Simulation summary

BT2 (Pnma), Vac_Ti center, 4c site (0.15, 0.25, 0.59), most favorable growth conditions for this defect
functional: r²SCAN with HSE06 band edges
defect formation energy with EF halfway between the VBM and CBM: 4.20 eV

C4H7ClN2Na2O4S (Imma), Vac_O center, Wyckoff site 8h, x = 0, y = 0.08, z = 0.65, in equilibrium with the competing phases the compound would decompose into
functional: r²SCAN+rVV10 with HSE06 band edges
defect formation energy with EF halfway between the VBM and CBM: 1.24 eV

C6H5Cu2N5 (P21/c), O on N's site, site 4e at 0.29 0.06 0.78, in equilibrium with the phases into which the crystal would decompose
functional: r²SCAN+rVV10 with HSE06 band edges
remark: further charges may be stable
defect formation energy with EF halfway between the VBM and CBM: 1.43 eV

CaGaO(BO3) (Ccc2), Be_B center, growth conditions giving the lowest defect formation energy
functional: r²SCAN with HSE06 band edges
defect formation energy with EF halfway between the VBM and CBM: 1.42 eV